First-principles data

r2SCAN+rVV10 run on Fr2LiYbCl6 (space group Fm-3m) finished: magnetization = 0.041 T
r²SCAN run on La6CoIr (space group R-3) finished: magnetization = 0.004 T, spin polarization at the Fermi level = 3 %
r2SCAN+U run on barium copper rhodium oxide (BaCu₃Rh₄O₁₂) (space group Im3̄) finished: magnetization = 0.39 T, spin polarization at the Fermi level = -85 %
r²SCAN run on Y-Zn-In compound Y₂ZnIn₂ (space group Amm2) finished: magnetization = 0.051 T, spin polarization at the Fermi level = 17 %
r2SCAN+U run on barium neptunium ruthenium oxide (Ba₂NpRuO₆) (space group Fm3̄m) finished: magnetization = 0.079 T, spin polarization at the Fermi level = 100 %
r²SCAN run on scandium titanium germanide (ScTi₆Ge₄) (space group R3̄m) finished: magnetization = 0.37 T, spin polarization at the Fermi level = -32 %
r²SCAN run on hafnium cobalt silicide (Hf₂Co₁₂Si₇) (space group P6̄) finished: magnetization = 0.25 T, spin polarization at the Fermi level = 40 %
r²SCAN run on Cr₄GaC₂As (space group P6̄m2) finished: magnetization = 0.009 T, spin polarization at the Fermi level = 70 %
r²SCAN run on Sc-Fe-Au compound Sc₂FeAu (space group P4/mmm) finished: magnetization = 0.17 T, spin polarization at the Fermi level = -33 %
r2SCAN+rVV10 run on AmICl (space group Pnma) finished: magnetization = 0.93 T
r2SCAN+U run on lanthanum manganese oxide (La₄Mn₆O₁₉) (space group I23) finished: magnetization = 0.55 T, spin polarization at the Fermi level = 100 %
r²SCAN run on MnFe2Pt (space group I4/mmm) finished: magnetization = 0.46 T, spin polarization at the Fermi level = -46 %
r2SCAN+rVV10 run on Tl4NpS4 (space group C2/m) finished: magnetization = 0.14 T
r²SCAN run on Ba-Sr-Ca compound BaSr₈Ca₃ (space group P3̄1m) finished: magnetization = 0.029 T, spin polarization at the Fermi level = -34 %
r2SCAN+U run on La₃VO₅(OH)₃ (space group P2₁/m) finished: magnetization = 0.062 T
r2SCAN+rVV10 run on gold chloride (Au₂Cl₁₃) (space group P1̄) finished: magnetization = 0.030 T, spin polarization at the Fermi level = -75 %